Computed values

Hf3Ti2Se8Te2 (Cm), two-dimensional (2D) nanosheet, 2L; TASK; density of states within about 0.2 eV of the Fermi level: 0.167 states/eV per atom
WH (P63/mmc); TASK; density of states within about 0.2 eV of the Fermi level: 0.304 states/eV per atom; mean Fermi velocity: 5.239 10⁵ m/s
V2MoCr (Fm-3m); LAK; density of states within about 0.2 eV of the Fermi level: 0.902 states/eV per atom; mean Fermi velocity: 4.819 10⁵ m/s
MgAgZn2Se4 (I-42m); r2SCAN+SOC (remark: doubtful: the average over energy may be far from the value at the Fermi level itself, and can even change the other way); density of states within about 0.2 eV of the Fermi level: 0.576 states/eV per atom
TaZn7 (Fm-3m); HSE; density of states within about 0.2 eV of the Fermi level: 0.175 states/eV per atom
Nb2CSe2 (P-3m1); rVV10; density of states within about 0.2 eV of the Fermi level: 0.225 states/eV per atom
Sc6RuSe2 (P-62m), at 3 GPa; AM05; density of states within about 0.2 eV of the Fermi level: 0.973 states/eV per atom
Mn6C (P-31m); r²SCAN; density of states within about 0.2 eV of the Fermi level: 1.002 states/eV per atom; shear modulus (Hill average): 156.9 GPa; Young's modulus (Hill average): 402.2 GPa; elastic constant C11: 513.0 GPa; elastic constant C12: 194.0 GPa; elastic constant C13: 211.2 GPa
ZrMo2C (Cmmm); DFT-LDA; density of states within about 0.2 eV of the Fermi level: 0.871 states/eV per atom; mean Fermi velocity: 3.237 10⁵ m/s
Y2LaInO (P4/mmm); DFT-LDA; density of states within about 0.2 eV of the Fermi level: 0.560 states/eV per atom
TiIrGe (P-6m2), under uniaxial strain of -0.75% in the [0001] direction; optB88-vdW; density of states within about 0.2 eV of the Fermi level: 0.673 states/eV per atom; mean Fermi velocity: 4.225 10⁵ m/s; energy relative to the unstrained cell: 0.603 meV/atom; uniaxial stress, positive in tension: -2.345 GPa
SrLuZn2Si2 (P-3m1), in the SrLaZn2Si2 lattice; r²SCAN; density of states within about 0.2 eV of the Fermi level: 0.420 states/eV per atom; Drude plasma energy (mean over directions): 2.991 eV; Drude plasma energy (in the basal plane): 3.579 eV; Drude plasma energy (along c): 1.100 eV; resistivity times mean free path, ρλ (mean over directions): 25.93 10⁻¹⁶ Ω m²; resistivity times mean free path, ρλ (in the basal plane): 18.64 10⁻¹⁶ Ω m²
BaNiGa2 (Cmcm); EV93; density of states within about 0.2 eV of the Fermi level: 0.595 states/eV per atom
Ti2PdNiZn2In2 (P-4m2), in the Zr2PdNiZn2In2 lattice; HSE; density of states within about 0.2 eV of the Fermi level: 0.390 states/eV per atom
MgNb2Pt4Zn (R-3m); r²SCAN; density of states within about 0.2 eV of the Fermi level: 0.632 states/eV per atom
MgHf3C (Pm-3m); r2SCAN+SOC; density of states within about 0.2 eV of the Fermi level: 0.412 states/eV per atom